First-principles data

At the r²SCAN level, AcTiRh intermetallic (space group P4/nmm) shows a unit cell volume (6 atoms) of 143.0 Å³ and a volume per atom of 23.84 Å³.
According to EAM (force field), FeNi$_{3}$ intermetallic (space group I4/mmm) has a unit cell volume (Z = 2) of 88.72 Å³.
According to GGA-PBEsol, AuSn intermetallic (space group R-3m) has a unit cell volume (hexagonal axes) of 133.6 Å³ and a number of formula units Z of 3.
According to PET-MAD-S 1.6 (machine-learned potential), the tantalum niobium selenide Ta$_{4}$NbSe$_{4}$ (space group I4/m) has a unit cell volume (Z = 2) of 331.0 Å³.
According to HSE, Rb2PoCl6 (space group I4/m) has a unit cell volume of 606.0 Å³ and a number of formula units Z of 2.
According to MS-B86bl, Ti4PdInC2 (space group P-6m2) has a unit cell volume (8 atoms) of 112.8 Å³.
At the r²SCAN+rVV10 level, the titanium gold phosphide TiAuP (space group C2/m) shows a unit cell volume (96 atoms) of 1562 Å³.
At the rev-vdW-DF2 level, HfTa3Si4 (space group Pm) shows a unit cell volume of 125.3 Å³, a number of formula units Z of 1 and a volume per atom of 15.67 Å³.